Simulation summary

With DFT-r2SCAN, we obtain for tetragonal InScLa2 (space group P4/mmm, tetragonal) a mean Bader basin volume (La) of 28.9 Å³, a mean Bader basin volume (Sc) of 19.6 Å³ and a mean Bader basin volume (In) of 40.6 Å³.
Calculations on tetragonal GaPt2Ni5Si2 (space group P4/mbm, tetragonal) with DFT-r2SCAN yield a mean Bader basin volume (Ni) of 10.9 Å³, a mean Bader basin volume (Pt) of 18.4 Å³, a mean Bader basin volume (Ga) of 11.9 Å³ and a mean Bader basin volume (Si) of 8.9 Å³.
Calculations on triclinic C5H11Cl3GaN (space group P-1, triclinic) with r²SCAN+rVV10 yield a mean Bader basin volume (N) of 10.1 Å³, a mean Bader basin volume (H) of 6.6 Å³, a mean Bader basin volume (Ga) of 10.5 Å³, a mean Bader basin volume (C) of 8.2 Å³ and a mean Bader basin volume (Cl) of 33.7 Å³.
Calculations on trigonal UAgBr6 (space group P-31m, trigonal) with r²SCAN+rVV10 yield a mean Bader basin volume (Ag) of 19.4 Å³, a mean Bader basin volume (U) of 18.3 Å³ and a mean Bader basin volume (Br) of 36.8 Å³.
With DFT-r2SCAN, we obtain for CsGeB3O7 (space group Pna21) a mean Bader basin volume (Cs) of 37.1 Å³, a mean Bader basin volume (Ge) of 7.6 Å³, a mean Bader basin volume (B) of 1.5 Å³ and a mean Bader basin volume (O) of 16.4 Å³.
Calculations on CoS6F2 (space group P-1) with r²SCAN+rVV10 yield a mean Bader basin volume (Co) of 11.5 Å³, a mean Bader basin volume (S) of 20.3 Å³ and a mean Bader basin volume (F) of 14.0 Å³.
Calculations on cubic La4AsS3 (space group Pm-3m, cubic) with r²SCAN+rVV10 yield a mean Bader basin volume (La) of 22.7 Å³, a mean Bader basin volume (As) of 33.1 Å³ and a mean Bader basin volume (S) of 28.9 Å³.
With DFT-r2SCAN, we obtain for YZnAl (space group P63/mmc) a mean Bader basin volume (Y) of 16.7 Å³, a mean Bader basin volume (Zn) of 25.3 Å³ and a mean Bader basin volume (Al) of 20.0 Å³.
Calculations on monoclinic C5H4O3 (space group P21/c, monoclinic) with r²SCAN+rVV10 yield a mean Bader basin volume (C) of 9.4 Å³, a mean Bader basin volume (H) of 4.6 Å³ and a mean Bader basin volume (O) of 15.9 Å³.
With DFT-r2SCAN, we obtain for TaNiB (space group P21/m) a mean Bader basin volume (Ta) of 12.0 Å³, a mean Bader basin volume (Ni) of 10.7 Å³ and a mean Bader basin volume (B) of 9.9 Å³.
Calculations on NiRh14Al (space group P4/mmm) with DFT-r2SCAN yield a mean Bader basin volume (Ni) of 10.6 Å³, a mean Bader basin volume (Rh) of 14.4 Å³ and a mean Bader basin volume (Al) of 5.3 Å³.
With DFT-r2SCAN, we obtain for hexagonal Ga3Sc10As3 (space group P-62m, hexagonal) a mean Bader basin volume (Sc) of 13.4 Å³, a mean Bader basin volume (Ga) of 30.9 Å³ and a mean Bader basin volume (As) of 30.4 Å³.